Calculated properties

We ran r²SCAN+rVV10 on BeHg<sub>4</sub>Se<sub>5</sub> in I-4, tetragonal and found that its m<sub>e</sub>* is 0.03 mₑ.

We ran r²SCAN+rVV10 on Mg<sub>3</sub>Te<sub>2</sub>O<sub>6</sub>Br<sub>2</sub> in C2/m, monoclinic and found that its formation energy per atom is -1.91 eV/atom.

When Rb2U2HfSe6 in C2/m is calculated with r²SCAN+rVV10, the average Bader charge of Rb is 0.81 e, the average Bader charge of U is 1.84 e, the average Bader charge of Hf is 2.07 e and the average Bader charge of Se is -1.23 e.

We ran PBEsol on CuY<sub>2</sub>Mg<sub>2</sub> in Ibam, orthorhombic and found that its electronic DOS in a window of about ±0.2 eV centered on the Fermi energy is 0.798 states/eV per atom, its Hill shear modulus is 21.41 GPa, its Hill-averaged Young's modulus is 56.13 GPa, its Poisson's ratio (Hill) is 0.311, its longitudinal sound velocity v<sub>l</sub> (polycrystalline) is 4.347 km/s and its aggregate shear-wave velocity V<sub>S</sub> is 2.277 km/s.